Simulation summary

formula & symmetry & method & result \\
\hline
Zn₃ScS₄ & Cmmm, No. 65 & DFT-PBEsol & unit cell volume (Z = 2) 264.8 Å³ \\
chalcopyrite cadmium silicon phosphide & - & DFT (r2SCAN) & unit cell volume (Z = 4) 339.7 Å³; volume per atom 21.23 Å³ \\